{"formula": "NbV3CN3", "sg": "P3m1", "xc": "PET-OMat-S (machine-learned potential)", "heat of formation [eV atom⁻¹]": -0.92}
{"formula": "SeTe2", "case": "atomically thin sheet", "xc": "r2SCAN+D3(BJ)", "heat of formation [eV atom⁻¹]": 0.15}
{"formula": "iridium germanide (IrGe2)", "sg": "Pnnm", "xc": "DFT-r2SCAN", "heat of formation [eV atom⁻¹]": -0.23}
{"formula": "TaNb2Rh intermetallic", "sg": "P42/mmc", "xc": "DFT-r2SCAN", "heat of formation [eV atom⁻¹]": -0.33}
{"formula": "Nb2MoAl intermetallic", "sg": "P42/mmc", "xc": "DFT (LDA)", "remark": "doubtful: it includes the strain energy of another functional's geometry", "heat of formation [eV atom⁻¹]": -0.09}
{"formula": "nickel dioxide", "sg": "Fm-3m", "xc": "MS0", "remark": "doubtful: it includes the strain energy of another functional's geometry", "heat of formation [eV atom⁻¹]": -0.29}
{"formula": "AgBCuGaS4", "sg": "P2221", "xc": "r2SCAN+rVV10", "heat of formation [eV atom⁻¹]": -0.49}
{"formula": "barium scandium hafnium oxide (BaSc2HfO6)", "sg": "P4/mmm", "xc": "DFT-r2SCAN", "heat of formation [eV atom⁻¹]": -3.16}
{"formula": "titanium niobium oxide (TiNbO4)", "sg": "I41md", "xc": "DFT-PBEsol", "heat of formation [eV atom⁻¹]": -2.86}
{"formula": "In3P2Sb", "sg": "I-4m2", "xc": "PET-OMAD-S (machine-learned potential)", "heat of formation [eV atom⁻¹]": -0.13}
{"formula": "CLaNb2Si2", "sg": "P4/mmm", "xc": "MACE-MPA-0 (machine-learned potential)", "heat of formation [eV atom⁻¹]": -0.68}
{"formula": "ordered KI0.5Cl0.5", "sg": "R-3m", "xc": "r2SCAN+rVV10", "heat of formation [eV atom⁻¹]": -1.97}
{"formula": "cesium rubidium europium fluoride (Cs2RbEuF6)", "sg": "P21/c", "xc": "DFT-r2SCAN", "heat of formation [eV atom⁻¹]": -3.37}
{"formula": "ScPd2Cu intermetallic", "sg": "Fm-3m", "xc": "DFT-r2SCAN", "heat of formation [eV atom⁻¹]": -0.64}
{"formula": "NaSSe3V2", "sg": "Pm", "xc": "DFT-r2SCAN", "heat of formation [eV atom⁻¹]": -1.07}
{"formula": "In2Sb4Se4Te5", "sg": "Cm", "case": "sheet, 1 layer", "xc": "r2SCAN+D3(BJ)-ATM", "heat of formation [eV atom⁻¹]": -0.23}